Computed values

At the r2SCAN + SOC level, electrons in the conduction band of monoclinic BaPd2S4 [P21/m, monoclinic] (remark: The undoped crystal's own electrons and holes change the coefficient by 10 μV/K or more up to 10¹⁸ per cm³ at 900 K, and the second set's often at heavier doping and lower temperature too. Those values hang on the gap, and on giving electrons and holes the same relaxation time. r2SCAN usually makes a gap too narrow. HSE06 gives these bands a gap of 1.78 eV) shows a S at carrier concentration 1e+18 cm⁻³ and T = 300 K of -492 uV/K, a S at carrier concentration 1e+19 cm⁻³ and T = 300 K of -295 uV/K, a S at carrier concentration 1e+20 cm⁻³ and T = 300 K of -118 uV/K and a S at carrier concentration 1e+21 cm⁻³ and T = 300 K of -28 uV/K.
At the r2SCAN + SOC level, hole-type charge carriers in orthorhombic SrCaZr2O6 [Cmmm, orthorhombic] shows a S at carrier concentration 1e+18 cm⁻³ and T = 300 K of 643 uV/K, a S at carrier concentration 1e+19 cm⁻³ and T = 300 K of 446 uV/K, a S at carrier concentration 1e+20 cm⁻³ and T = 300 K of 259 uV/K and a S at carrier concentration 1e+21 cm⁻³ and T = 300 K of 123 uV/K.
According to r2SCAN + SOC, holes in LaYO2 [R-3m] (remark: The undoped crystal's own electrons and holes change the coefficient by 10 μV/K or more up to 10²⁰ per cm³ at 300 K, up to 10²¹ at 600 K and up to 10²¹ at 900 K, and the second set's often at heavier doping and lower temperature too. Those values, of which some even have their sign reversed, hang on the overlap, and on giving electrons and holes the same relaxation time. r2SCAN can close a real gap. HSE06 gives these bands no gap) has a S at carrier concentration 1e+18 cm⁻³ and T = 300 K of -13 uV/K, a S at carrier concentration 1e+19 cm⁻³ and T = 300 K of -12 uV/K, a S at carrier concentration 1e+20 cm⁻³ and T = 300 K of -2 uV/K and a S at carrier concentration 1e+21 cm⁻³ and T = 300 K of 40 uV/K.
At the r2SCAN + SOC level, hole-type charge carriers in rhombohedral InGaO2 [R-3m, rhombohedral] (remark: The undoped crystal's own electrons and holes change the coefficient by 10 μV/K or more up to 10¹⁹ per cm³ at 300 K, up to 10²⁰ at 600 K and up to 10²⁰ at 900 K, and the second set's often at heavier doping and lower temperature too. Those values hang on the overlap, and on giving electrons and holes the same relaxation time. r2SCAN can close a real gap. HSE06 gives these bands a gap of 0.05 eV) shows a S at carrier concentration 1e+18 cm⁻³ and T = 300 K of 43 uV/K, a S at carrier concentration 1e+19 cm⁻³ and T = 300 K of 46 uV/K and a S at carrier concentration 1e+20 cm⁻³ and T = 300 K of 33 uV/K.